{"compound": "MnFe2InO8H4", "space_group": "P2_1", "method": "r²SCAN", "magnetic moment [μB per formula unit]": 0.00}
{"compound": "GaSiSb", "space_group": "Imm2", "method": "r²SCAN+rVV10", "magnetic moment [μB per formula unit]": 0.00}
{"compound": "Lu2GeTe", "space_group": "R-3m", "method": "r²SCAN", "magnetic moment [μB per formula unit]": 0.00}
{"compound": "VGaO3", "space_group": "P63/mmc", "method": "PBEsol", "magnetic moment [μB per formula unit]": 2.0}
{"compound": "ZnNa2SiTe4", "space_group": "I-4", "method": "r²SCAN+rVV10", "magnetic moment [μB per formula unit]": 0.00}
{"compound": "α-CrSr2O4", "space_group": "I4/mmm", "method": "PBEsol", "remark": "other calculations of this phase find no net moment", "magnetic moment [μB per formula unit]": 1.96}
{"compound": "Ba3PaZr2O9", "space_group": "P-3m1", "method": "r²SCAN", "magnetic moment [μB per formula unit]": 0.99}
{"compound": "RuSr3O6", "space_group": "R-3", "method": "r²SCAN", "magnetic moment [μB per formula unit]": 2.00}
{"compound": "Ba9Sb2Te6", "space_group": "R-3", "method": "r²SCAN+rVV10", "magnetic moment [μB per formula unit]": 0.00}
{"compound": "Zn16Si8O31Se", "space_group": "P1", "method": "r²SCANh", "magnetic moment [μB per formula unit]": 0.00}
{"compound": "SnAs2O7", "space_group": "P2_12_12_1", "method": "r²SCANh", "magnetic moment [μB per formula unit]": 0.00}
{"compound": "chalcopyrite SnMgP2", "method": "HSEsol", "magnetic moment [μB per formula unit]": 0.00}
{"compound": "VTiHf2O8", "space_group": "Pm", "method": "PBEsol", "remark": "another spin order may be lower", "magnetic moment [μB per formula unit]": 1.00}
{"compound": "VRbF3", "space_group": "P6_3/mmc", "method": "PBE", "remark": "other calculations of this phase find no net moment", "magnetic moment [μB per formula unit]": 3.0}
{"compound": "cubic Ca3AsN", "method": "PBEsol", "magnetic moment [μB per formula unit]": 0.00}
{"compound": "Ni2Fe2N", "space_group": "Cmmm", "method": "LDA", "remark": "another spin order may be lower", "magnetic moment [μB per formula unit]": 4.43}